First-principles data

WNi3In2 [P4/mmm], on the lattice of WNi3Mg2
functional: SevenNet-0 (machine-learned potential)
remark: doubtful: it relaxed to a cell whose proportions differ from the given one's by over 8%
lowest ω_opt(Γ) (< 0 if imaginary): 62.18 cm^-1

Pd12W [Im-3, cubic]
functional: DFT (r2SCAN)
ε′(633 nm): -1.8
Im(ε) at 633 nm: 28

CuSiAsTe [R3m]
functional: r2SCAN+rVV10
cell volume per atom: 23.1 Å^3/atom

MnPO4·H2O [C2/c, monoclinic]
functional: r2SCAN+U
total magnetic moment per atom: 0.00 μ_B/atom

VTiInCl6 [C2/c, monoclinic]
functional: r2SCAN+U+rVV10
largest magnetic moment from the spin density integrated over an atomic sphere: 2.47 Bohr magnetons

AgPd2Se4 [Fd-3m, cubic], neutral vacancy on the Se sublattice, 56-atom supercell
functional: DFT-PBEsol
average DOS within approximately ±0.4 eV of the Fermi level: 0.485 states/eV per atom

amorphous Hf0.7B0.3O1.85 on GaP
functional: r2SCAN with hybrid band edges
remark: a learned potential made the glass; this method failed its lab check
electron tunneling barrier: 1.856 eV
hole tunneling barrier: 2.72 eV

Hf4C2N [C2/m, monoclinic]
functional: DFT (r2SCAN)
main component Vzz of the EFG tensor at C: 0.27 ×10²¹ V/m²
ηQ(C): 0.91
main component Vzz of the EFG tensor at N: -1.80 ×10²¹ V/m²
ηQ(N): 0.08
absolute value of the nuclear quadrupole coupling constant of nitrogen: 0.891 MHz
highest-frequency N NQR line: 0.686 MHz

6H-SiC(000-1)/GdB6 interface
functional: DFT (r2SCAN)
interfacial energy γ: 2.27 J/m²

glassy titanium-oxygen (33.3 at.% Ti and 66.7 at.% O), Rh-on-Ti substitution, mean of the individual site values
functional: hybrid DFT (HSE06)
remark: this method missed its lab check; a learned potential made the glass
vertical (Franck–Condon) +1 → 0 transition level above the VBM: 2.57 eV
energy separation from the vertical +1 → 0 level up to the conduction band edge: 1.67 eV
vertical (Franck–Condon) 0 → +1 transition level above the VBM: 0.44 eV
energy separation from the vertical 0 → +1 level up to the conduction band edge: 3.80 eV
vertical (Franck–Condon) 0 → -1 transition level above the VBM: 2.83 eV
energy separation from the vertical 0 → -1 level up to the conduction band edge: 1.41 eV

CdAgTlTe3 [Cm, monoclinic]
functional: DFT (r2SCAN)
thermal-conductivity-weighted median phonon mean free path at room temperature from r2SCAN BTE calculations: 87.2 nm
four-phonon contribution to the total scattering rate of heat-carrying phonons at room temperature (BTE, r2SCAN): 32.0 %

Al8Fe4Mg [I4/mmm, tetragonal]
functional: DFT (r2SCAN)
abs. cross section per particle volume (small sphere in water, 400–700 nm): 14 μm²/μm³
abs. cross section per particle volume (small sphere in water, 700–1350 nm): 5.5 μm²/μm³